C1 Co3 Sc1 (space group Pm$\bar{3}$m, no. 221), Si in dilute solid solution by DFT (r2SCAN) (remark: it replaces Sc) => E$_{sol}$ at the solubility limit 1.84 eV, ΔV -8.2 Å³ per solute atom
In1 Mg2 Sc3 (space group P$\bar{3}$m1, no. 164), Pd in dilute solid solution by DFT (r2SCAN) (remark: it replaces In) => E$_{sol}$ at the solubility limit 0.35 eV, ΔV -10.7 Å³ per solute atom
Ni1 Si2 (space group Fm$\bar{3}$m, no. 225), Ga in dilute solid solution by DFT (r2SCAN) (remark: it replaces Si) => E$_{sol}$ at the solubility limit -0.17 eV, ΔV 0.8 Å³ per solute atom
Hf1 Mo1 N2 (space group Pnma, no. 62), Si in dilute solid solution by DFT (r2SCAN) (remark: it replaces Mo) => E$_{sol}$ at the solubility limit 3.22 eV, ΔV 0.1 Å³ per solute atom
rutile RuO$_{2}$, dilute La at the Ru position by DFT (r2SCAN) => E$_{sol}$ at the solubility limit 2.31 eV, ΔV 17.1 Å³ per solute atom
La3 N6 V2 (space group I4/mmm, no. 139), Al in dilute solid solution by DFT (r2SCAN) (remark: it replaces V) => E$_{sol}$ at the solubility limit 0.52 eV, ΔV 0.7 Å³ per solute atom
B6 Ni20 Ta3 (space group Fm$\bar{3}$m, no. 225), Zn in dilute solid solution by DFT (r2SCAN) (remark: it replaces Ta) => E$_{sol}$ at the solubility limit 0.07 eV, ΔV -3.5 Å³ per solute atom
B2 Mn5 Si1 (space group I4/mcm, no. 140), dilute O at the B position by DFT (r2SCAN) => E$_{sol}$ at the solubility limit 3.56 eV, ΔV 7.0 Å³ per solute atom
Mn2 Ti1 V1 (space group P4/mmm, no. 123), Au in dilute solid solution by DFT (r2SCAN) (remark: it replaces Ti) => E$_{sol}$ at the solubility limit 0.46 eV, ΔV 21.5 Å³ per solute atom, μ$_{solute}$ 0.1 Bohr magnetons
Ta4C3N (space group Pm-3m), dilute Ag solute by DFT (r2SCAN) (remark: it replaces Ta) => E$_{sol}$ at the solubility limit 2.94 eV, ΔV 3.7 Å³ per solute atom
D022 TiAl$_{3}$ (space group I4/mmm, no. 139), Zn in dilute solid solution by DFT (r2SCAN) (remark: it replaces Al) => E$_{sol}$ at the solubility limit 0.51 eV, ΔV -1.0 Å³ per solute atom
D023-ZrGa3 (space group I4/mmm), dilute Al solute by DFT (r2SCAN) (remark: it replaces Ga) => E$_{sol}$ at the solubility limit 0.01 eV, ΔV -0.4 Å³ per solute atom
Ni1 Si1 (space group Pmmn, no. 59), dilute B at the Si position by DFT (r2SCAN) => E$_{sol}$ at the solubility limit 1.12 eV, ΔV -6.2 Å³ per solute atom
C2 Ga1 Zr3 (space group P6$_{3}$/mmc, no. 194), Cu in dilute solid solution by DFT (r2SCAN) (remark: it replaces Ga) => E$_{sol}$ at the solubility limit 1.09 eV, ΔV -2.3 Å³ per solute atom
ZrCu2Zn (space group Fm-3m), dilute Mn solute by DFT (r2SCAN) (remark: it replaces Zn) => E$_{sol}$ at the solubility limit 0.36 eV, ΔV 3.0 Å³ per solute atom, μ$_{solute}$ 4.0 Bohr magnetons
SrAu2Si2 (space group I4/mmm), dilute P solute by DFT (r2SCAN) (remark: it replaces Si) => E$_{sol}$ at the solubility limit 0.58 eV, ΔV 3.5 Å³ per solute atom
Ge2 Hf3 (space group P4/mbm, no. 127), dilute B at the Ge position by DFT (r2SCAN) => E$_{sol}$ at the solubility limit 1.43 eV, ΔV -9.3 Å³ per solute atom
N4 Ti1 V3 (space group Pm$\bar{3}$m, no. 221), Si in dilute solid solution by DFT (r2SCAN) (remark: it replaces V) => E$_{sol}$ at the solubility limit 1.32 eV, ΔV -1.9 Å³ per solute atom
D8m W$_{5}$Si$_{3}$, Ca in dilute solid solution by DFT (r2SCAN) (remark: it replaces W) => E$_{sol}$ at the solubility limit 2.14 eV, ΔV 7.5 Å³ per solute atom
Ag2 Al1 Sc1 (space group Fm$\bar{3}$m, no. 225), Cu in dilute solid solution by DFT (r2SCAN) (remark: it replaces Ag) => E$_{sol}$ at the solubility limit 0.17 eV, ΔV -5.7 Å³ per solute atom
O4 Rh1 Sr2 (space group I4/mmm, no. 139), Pd in dilute solid solution by DFT (r2SCAN) (remark: it replaces Rh) => E$_{sol}$ at the solubility limit 0.50 eV, ΔV 2.1 Å³ per solute atom
Ti3AlC2 (space group P63/mmc), dilute Si solute by DFT (r2SCAN) (remark: it replaces Al) => E$_{sol}$ at the solubility limit 0.03 eV, ΔV -3.4 Å³ per solute atom
N2 Sc1 Zr1 (space group P4/mmm, no. 123), Si in dilute solid solution by DFT (r2SCAN) (remark: it replaces Zr) => E$_{sol}$ at the solubility limit 3.56 eV, ΔV -5.0 Å³ per solute atom
Ge6 Hf1 Mn6 (space group P6/mmm, no. 191), Zr in dilute solid solution by DFT (r2SCAN) (remark: it replaces Hf) => E$_{sol}$ at the solubility limit -0.04 eV, ΔV 1.3 Å³ per solute atom
Al1 C4 Ti3 (space group Pm$\bar{3}$m, no. 221), Mn in dilute solid solution by DFT (r2SCAN) (remark: it replaces Al) => E$_{sol}$ at the solubility limit -1.21 eV, ΔV -2.1 Å³ per solute atom, μ$_{solute}$ 2.5 Bohr magnetons
Ti7TaN8 (space group Fm-3m), dilute Si solute by DFT (r2SCAN) (remark: it replaces Ta) => E$_{sol}$ at the solubility limit 1.84 eV, ΔV -5.4 Å³ per solute atom
Hf3Te2 (space group I4/mmm), dilute Si solute by r²SCAN+rVV10 (remark: it replaces Te) => E$_{sol}$ at the solubility limit 2.33 eV, ΔV -3.2 Å³ per solute atom
Mg2CoRh5B2 (space group P4/mbm), dilute Zr solute by DFT (r2SCAN) (remark: it replaces Mg) => E$_{sol}$ at the solubility limit 0.21 eV, ΔV 4.1 Å³ per solute atom
C15 LaNi$_{2}$, Si in dilute solid solution by DFT (r2SCAN) (remark: it replaces Ni) => E$_{sol}$ at the solubility limit 0.85 eV, ΔV 3.9 Å³ per solute atom, maximum binding energy between the solute and a neighbouring vacancy 0.13 eV